According to MACE-MPA-0 (machine-learned potential), AsCa4ClSe2 (I4/mmm) has a unit cell volume of 425.6 Å³, a number of atoms in the cell of 16 and a volume per atom of 26.60 Å³. According to MACE-MPA-0 (machine-learned potential), Ta4AsP3 (Cm) has a conventional cell volume of 255.6 Å³, a number of formula units Z of 2 and a volume per atom of 15.97 Å³. According to PET-OMat-S (machine-learned potential), AlMo5 (Cmmm) has a unit cell volume (12 atoms) of 187.3 Å³. At the SevenNet-0 (machine-learned potential) level, InNi4Y (F-43m) shows a volume of the conventional unit cell (Z = 4) of 351.3 Å³. According to DFT (r2SCAN), Ge3MoPt2 (Pmc21) has a conventional cell volume (12 atoms) of 191.2 Å³ and a volume per atom of 15.93 Å³. At the DFT (PBE) level, AuCoSi2 (Pmc21) shows a unit cell volume of 115.0 Å³ and a number of formula units Z of 2. At the SevenNet-0 (machine-learned potential) level, As3Ga4InN2 (R3m) shows a unit-cell volume (hexagonal axes) of 597.3 Å³, a number of atoms in the cell of 30 and a volume per atom of 19.91 Å³. At the OFR2 level, Br5ClCs2Sn (I4mm) shows a unit cell volume (Z = 2) of 611.8 Å³ and a volume per atom of 33.99 Å³. At the DFT (LDA) level, SnSe2 (R-3m) shows a volume of the unit cell (hexagonal axes) of 225.3 Å³ and a number of formula units Z of 3. According to EAM (force field), Au2CuTa (P4/mmm) (remark: doubtful: it relaxed to a cell whose proportions differ from the given one's by over 8%) has a unit cell volume of 65.72 Å³, a number of atoms in the cell of 4 and a volume per atom of 16.43 Å³. At the DFT (r2SCAN) level, C9F6LiSc7Ta4W (Cm) shows a unit cell volume (56 atoms) of 671.4 Å³. At the DFT (PBEsol) level, As4Ga2In3Sb (R3m) shows a unit-cell volume (hexagonal axes) of 815.5 Å³, a number of formula units Z of 3 and a volume per atom of 27.18 Å³. At the DFT (r2SCAN) level, CuF5Sr (C2/c) shows a unit-cell volume of 427.3 Å³ and a number of atoms in the cell of 28. At the DFT (r2SCAN) level, AlCa2Sn2 (C2/m) shows a volume of the conventional unit cell of 545.6 Å³, a number of atoms in the cell of 20 and a volume per atom of 27.28 Å³. According to DFT (PBEsol), LuTaVZr (Pmm2) has a unit cell volume of 77.97 Å³ and a number of formula units Z of 1. At the DFT (PBEsol) level, MoTa4 (P-1) shows a unit cell volume of 85.77 Å³ and a number of atoms in the cell of 5. According to DFT (PBE), CeCl6La (P-6) has a unit cell volume (8 atoms) of 215.7 Å³. According to DFT (r2SCAN), Ti5In2Bi (Fmmm) has a unit cell volume (32 atoms) of 600.4 Å³. According to MACE-MPA-0 (machine-learned potential), Ge2Pd3Ru3Si (Amm2) (remark: doubtful: it relaxed to a cell whose proportions differ from the given one's by over 8%) has a volume of the conventional unit cell of 260.4 Å³ and a number of formula units Z of 2. At the SevenNet-0 (machine-learned potential) level, Sr2GeO4 (I4/mmm) shows a unit cell volume of 189.0 Å³, a number of formula units Z of 2 and a volume per atom of 13.50 Å³. According to DFT (r2SCAN), Al2O3 (R-3) has a unit cell volume (hexagonal axes) of 892.8 Å³ and a number of formula units Z of 18. According to hybrid DFT (HSE06), CdCsTe3Tm (Cmcm) has a unit cell volume of 911.8 Å³ and a number of formula units Z of 4. At the DFT (r2SCAN) level, AcKO4Pd2 (P4/mmm) shows a cell volume V of 121.6 Å³ and a number of formula units Z of 1. According to DFT (r2SCAN), RbTlO (C2/m) has a volume of the conventional unit cell of 308.4 Å³ and a number of atoms in the cell of 12.